Simulation summary

Compound	Symmetry	Case	Method	Harmonic heat capacity at 298 K by a learned potential [J/(mol K)]	experiment
BaKNbO₆Zr	F-43m	-	a learned potential, harmonic, at constant volume, on a structure that the potential relaxed and DFT didn't	204	-
HfZrGa	P63/mmc	-	a learned potential, harmonic, at constant volume, on a structure that the potential relaxed and DFT didn't	71.7	-
calcium monoaluminate (CaAl2O4)	P2₁/c	-	a learned potential, harmonic, at constant volume, on a structure that the potential relaxed and DFT didn't	118.3	heat capacity 120.8 J/(mol K) (298.15 K)
barium lead zirconium oxide Ba₂PbZrO₆	P4/mbm	-	a learned potential, harmonic, at constant volume, on a structure that the potential relaxed and DFT didn't	209	-
potassium sodium tin oxide KNaSn₂O₃	R32	-	a learned potential, harmonic, at constant volume, on a structure that the potential relaxed and DFT didn't	151.2	-
MoSi2O5(AsO4)	Ccc2	-	a learned potential, harmonic, at constant volume, on a structure that the potential relaxed and DFT didn't	209	-
potassium manganese selenide K₂MnSe₄	I-42d	-	a learned potential, harmonic, at constant volume, on a structure that the potential relaxed and DFT didn't	168.0	-
Y-Ni-Ga compound YNiGa₄	Cmcm	element: Ni	a learned potential, harmonic, at constant volume, on a structure that the potential relaxed and DFT didn't	142.2	-